First-principles data

At the DFT-HSE06 level, In2Ti6N (P-3m1) shows a density of states within about 0.2 eV of the Fermi level of 0.816 states/eV per atom.